First-principles data

Compound & Symmetry & Functional & Result \\
\hline
MgCd2S3 & Immm & HSE06 hybrid DFT & unit cell volume 233.3 Å³; number of atoms in the cell 12 \\
W$_{4}$Mn$_{3}$ & #191 & r2SCAN meta-GGA & unit cell volume 99.68 Å³; number of formula units Z 1 \\
CuScW$_{2}$O$_{8}$ & #12 & r2SCAN meta-GGA & unit cell volume (24 atoms) 589.0 Å³; volume per atom 24.54 Å³ \\
BaTiO3 & C2/m & MACE-MPA-0 (machine-learned potential) & unit cell volume 341.9 Å³; number of formula units Z 4 \\
lithium peroxide & #131 & DFT (PBEsol) & unit cell volume 41.67 Å³; number of atoms in the cell 4; volume per atom 10.42 Å³ \\
Tl$_{6}$CdCl$_{8}$ & #225 & r2SCAN+rVV10 & unit cell volume (60 atoms) 2003 Å³ \\
Si$_{7}$C & #121 & HSE06 hybrid DFT & unit cell volume (Z = 2) 272.4 Å³ \\
Al$_{5}$NP$_{3}$As & #44 & DFT (PBEsol) & unit cell volume 366.0 Å³; number of atoms in the cell 20 \\